DFT results

Si-site Y in alpha-Si₃N₄ (site 6c at 0.08 0.51 0) was studied in HSE06 hybrid DFT, where its (+2/+1) double donor level above the valence band equals 0.29 eV, its (+2/+1) double donor level below the conduction band equals 5.85 eV, its (+1/0) donor level above the valence band equals 0.36 eV, its (+1/0) donor level below the conduction band equals 5.78 eV, its (0/-1) acceptor level above the valence band equals 1.48 eV and its (0/-1) acceptor level below the conduction band equals 4.66 eV.

Ge-site Al in Ag₂BeGeS₄ (space group I4̄, No. 82) was studied in r²SCAN with HSE06 band edges, where its (0/-1) acceptor level above the valence band equals 0.19 eV and its (0/-1) acceptor level below the conduction band equals 2.47 eV.

Li on Sr's site in SrCa2O3 (space group P-3m1) was studied in r²SCAN with HSE06 band edges (remark: further charges may be stable), where its (0/-1) acceptor level above the valence band equals 0.93 eV and its (0/-1) acceptor level below the conduction band equals 4.07 eV.

Within HSE06 hybrid DFT, a Cd-on-Tl antisite defect in TlCd(NO₂)₃ (space group R3, No. 146) is found to have a (+1/0) donor level above the valence band of 2.80 eV, a (+1/0) donor level below the conduction band of 1.06 eV, a (0/-1) acceptor level above the valence band of 2.83 eV and a (0/-1) acceptor level below the conduction band of 1.02 eV.

B-site Si in Ca₃SbBO₃ (space group P6₃/mmc, No. 194) was studied in DD-RSH-CAM, where its (+1/0) donor level above the valence band equals 1.48 eV, its (+1/0) donor level below the conduction band equals 1.97 eV, its (0/-1) acceptor level above the valence band equals 2.16 eV and its (0/-1) acceptor level below the conduction band equals 1.28 eV.

Sb-site O in InAl₃Sb₄ (space group P4̄3m, No. 215) was studied in HSE06 hybrid DFT, where its (+1/-1) transition level above the valence band equals 0.55 eV and its (+1/-1) transition level below the conduction band equals 0.96 eV.

Hf-site Ge in a-HfSiO (atomic ratio Hf:Si:O = 16.7:16.7:66.7) (mean over sites) was studied in HSE06 hybrid DFT (remark: this method failed its lab check; a learned potential made the glass; the carrier often lies away from the defect), where its (+1/0) donor level above the valence band equals 0.67 eV and its (+1/0) donor level below the conduction band equals 5.27 eV.

Within r²SCAN with HSE06 band edges, S-site N in oldhamite (CaS) (remark: further charges may be stable) is found to have a (+2/0) transition level above the valence band of 0.59 eV, a (+2/0) transition level below the conduction band of 2.82 eV, a (0/-1) acceptor level above the valence band of 1.41 eV and a (0/-1) acceptor level below the conduction band of 2.01 eV.

Within r²SCAN with HSE06 band edges, Cu-site Ni in CuBO₂ (space group I4̄2d, No. 122) is found to have a (+1/0) donor level above the valence band of 1.55 eV and a (+1/0) donor level below the conduction band of 1.35 eV.

Ba-site La in BaMg₂Bi₂ (space group P3̄m1, No. 164) was studied in HSE06 hybrid DFT, where its (+1/0) donor level above the valence band equals 1.12 eV and its (+1/0) donor level below the conduction band equals 0.00 eV.

Within r²SCAN with HSE06 band edges, a vacant Re site in LiBa₂ReN₄ (space group P2₁/m, No. 11) is found to have a (+2/+1) double donor level above the valence band of 1.33 eV, a (+2/+1) double donor level below the conduction band of 1.49 eV and a (+1/0) donor level below the conduction band of 0.05 eV.

A complex of Zr-site Ta and Zr-site Y in baddeleyite (ZrO₂) was studied in PBE0, where its (+1/0) donor level above the valence band equals 0.72 eV and its (0/-1) acceptor level above the valence band equals 5.14 eV.

A zinc divacancy in ZnSe was studied in HSE06 hybrid DFT (remark: v_Zn–v_Zn can rearrange into a lower defect), where its (-2/-3) triple acceptor level above the valence band equals 1.54 eV, its (-2/-3) triple acceptor level below the conduction band equals 0.87 eV, its (-3/-4) transition level above the valence band equals 2.25 eV and its (-3/-4) transition level below the conduction band equals 0.16 eV.

A vacant Li site in LiMg₄Os₂H₁₃ (space group P6₃/mmc, No. 194) was studied in r²SCAN with HSE06 band edges (remark: further charges may be stable), where its (+1/-1) transition level above the valence band equals 1.96 eV and its (+1/-1) transition level below the conduction band equals 2.63 eV.

Within HSE06 hybrid DFT, a H interstitial in Ag₂InAlSe₄ (space group I4̄, No. 82) is found to have a (+1/-1) transition level above the valence band of 1.42 eV and a (+1/-1) transition level below the conduction band of 0.18 eV.

A vacant Te site in Ge₂As₂Te₅ (space group P3̄m1, No. 164) (site 2d at 1/3 2/3 0.41) was studied in r²SCAN+rVV10 with HSE06 band edges (remark: further charges may be stable), where its (+2/+1) double donor level above the valence band equals 0.06 eV, its (+2/+1) double donor level below the conduction band equals 0.42 eV, its (+1/0) donor level above the valence band equals 0.35 eV and its (+1/0) donor level below the conduction band equals 0.13 eV.

Within r²SCAN+rVV10 with HSE06 band edges, a vacant Ba site in BaYCuTe₂Se (space group Cmcm, No. 63) is found to have a (0/-1) acceptor level above the valence band of 0.03 eV, a (0/-1) acceptor level below the conduction band of 1.24 eV, a (-1/-2) double acceptor level above the valence band of 0.12 eV and a (-1/-2) double acceptor level below the conduction band of 1.15 eV.

Within HSE06 hybrid DFT, Al on Si's site next to a vacancy of O in ZrSiO4 (space group I41/amd) is found to have a (+2/+1) double donor level above the valence band of 0.58 eV, a (+2/+1) double donor level below the conduction band of 5.87 eV, a (+1/0) donor level above the valence band of 3.94 eV, a (+1/0) donor level below the conduction band of 2.51 eV, a (0/-1) acceptor level above the valence band of 4.05 eV and a (0/-1) acceptor level below the conduction band of 2.40 eV.

Nb vacancy in SnNb2O6 (space group C2/c) was studied in HSE06 hybrid DFT, where its (0/-1) acceptor level above the valence band equals 0.71 eV, its (0/-1) acceptor level below the conduction band equals 1.79 eV, its (-1/-3) transition level above the valence band equals 1.22 eV, its (-1/-3) transition level below the conduction band equals 1.29 eV, its (-3/-5) transition level above the valence band equals 1.85 eV and its (-3/-5) transition level below the conduction band equals 0.65 eV.

Within r²SCAN with HSE06 band edges, C-site Ba in 4H-SiC (space group P6₃mc, No. 186) (site 2b at 1/3 2/3 0.44) (remark: further charges may be stable) is found to have a (+1/0) donor level above the valence band of 2.12 eV, a (+1/0) donor level below the conduction band of 1.02 eV, a (0/-1) acceptor level below the conduction band of 0.70 eV, a (-1/-2) double acceptor level above the valence band of 2.74 eV and a (-1/-2) double acceptor level below the conduction band of 0.41 eV.

S-site Se in TlSbP₂S₆ (space group P2₁, No. 4) (site 2a at 0.17 0.41 0.52) was studied in r²SCAN+rVV10 with HSE06 band edges (remark: further charges may be stable), where its (+1/0) donor level above the valence band equals 0.11 eV and its (+1/0) donor level below the conduction band equals 2.52 eV.

Cu-site Pm in BaCuSeF (space group P4/nmm, No. 129) was studied in HSE06 hybrid DFT (remark: 4f levels left out), where its (-1/-2) double acceptor level above the valence band equals 2.32 eV and its (-1/-2) double acceptor level below the conduction band equals 0.23 eV.

O-site Cl in BaZn(BO₃)F (space group P6̄, No. 174) was studied in DD-RSH-CAM, where its (+1/0) donor level above the valence band equals 6.43 eV, its (+1/0) donor level below the conduction band equals 1.32 eV, its (0/-1) acceptor level above the valence band equals 6.56 eV and its (0/-1) acceptor level below the conduction band equals 1.19 eV.

Within HSE06 hybrid DFT, B on Se's site in CuBSe2 (space group Pna21) (site 4a at 0.11 0.14 0.61) (remark: further charges may be stable) is found to have a (-1/-3) transition level above the valence band of 1.82 eV and a (-1/-3) transition level below the conduction band of 0.78 eV.